Calculated properties

| crystal | symmetry | system | method | remark | result |
|---|---|---|---|---|---|
| diamond cubic Si | - | pair made of a substitutional arsenic impurity and a substitutional zinc impurity | r2SCAN meta-GGA | - | lowest energy found relative to the nearest-neighbour configuration for defects 3.85 Å apart in charge state -1 0.63 eV; lowest energy found relative to the nearest-neighbour configuration for defects 4.52 Å apart in charge state -1 0.74 eV; lowest energy found relative to the nearest-neighbour configuration for defects 5.45 Å apart in charge state -1 0.81 eV |
| Cu₂Ta | I4/mmm | - | PET-OMat-S (machine-learned potential) | - | bulk modulus B_0 153 GPa |
| Ac₂SiI₂ | R3̄m | temp. 300 K | r2SCAN+rVV10 | - | median phonon group velocity (heat-carrying modes, κ_max direction) 1.2 km s⁻¹; median phonon scattering time for heat-carrying modes in the direction of best heat conduction 24 ps |
| spinel Sc₂FeS₄ | - | - | r2SCAN meta-GGA | - | average discharge voltage to a 0.05 V cutoff vs. Li metal 0.79 V; specific capacity Q for Li at potentials ≥ 0.05 V 783 mAh/g; volumetric change when discharged against lithium to a 0.05 V cut-off 68 % |
| ZnPd₅P | P4/mmm | - | r2SCAN meta-GGA | - | total e–ph coupling constant 0.22; percentage of the electron-phonon coupling constant λ from the three lowest branches 39 %; superconducting T_c 0.00 K; T_c (anisotropic) 0.00 K; phonon-enhanced Sommerfeld coefficient 5.7 mJ/(K² mol of formula units); electronic density of states N(E_F) for both spin directions 0.28 per eV per atom |
| Pb₂AgBr₅ | C2/c | - | r2SCAN + spin-orbit coupling | - | intrinsic electron or hole concentration at 900 K 7.6e+15 per cm³ |
| HgZn5S3Te3 | P3m1 | neutral Te interstitial, 36-atom cell, from the pure elements | vdW-DF-cx | doubtful: it includes the strain energy of another functional's geometry | E_f 1.63 eV |
| CoCaSi₄O₁₀ | Ccce | - | r2SCAN+U | without LO-TO splitting | top zone-centre optical mode 1287 cm⁻¹ |
| SnIrMgSc | F4̄3m | - | r2SCAN meta-GGA | - | Pugh's ductility index (B/G) 3.05; longitudinal elastic wave velocity (v_l) 4.54 km s⁻¹; sound velocity v_T (shear mode) 2.17 km s⁻¹; Debye-averaged speed of sound 2.44 km s⁻¹; Θ_D 279 K; theoretical minimum κ_L 0.73 W/m·K |
| Sr2GeSi | Amm2 | - | r2SCAN meta-GGA | - | 450 nm reflectance 40 %; 550 nm reflectance 42 %; 633 nm reflectance 35 %; 650 nm reflectance 34 % |
| MnK₂Po₂ | Ibam | - | r2SCAN+rVV10 | - | m*_h,∥c 1.8 m₀; effective mass of holes in the a direction 9.2 m₀; effective hole mass parallel to b 11 m₀ |
| amorphous Sb17Se68S15 | - | - | r2SCAN+rVV10 | - | material density 4.411 g/cm^3; average bond length d_avg 2.465 Å |
| ordered Sn₀.₂₅Ge₀.₇₅Se | Pm | - | r2SCAN + spin-orbit coupling | - | spin-orbit-induced spin splitting in the valence band 18 meV; spin splitting Δ_CB 45 meV |
| LuO₂H₂Cl | Pnma | - | r2SCAN+rVV10 | - | hole DOS mass m_dh 2.4 m₀; effective density of states in the valence band at 300 K 9.2e+19 per cm³; E(VB) − E(VB−1) 0.00 eV |
| NiFeO₅P(001) slab | Pnma | terminated by 2 O, with Fe beneath, from the bulk band edges | HSE06 hybrid DFT | - | surface ionization potential 7.68 eV |
| CaC2-type BaO₂ | - | holes | r2SCAN + spin-orbit coupling | - | thermoelectric power (TEP) at 300 K with doping of 1e+18 per cubic centimetre 726 μV K⁻¹; thermoelectric power (TEP) at 300 K with doping of 1e+19 per cubic centimetre 529 μV K⁻¹; thermoelectric power (TEP) at 300 K with doping of 1e+20 per cubic centimetre 334 μV K⁻¹; thermoelectric power (TEP) at 300 K with doping of 1e+21 per cubic centimetre 163 μV K⁻¹ |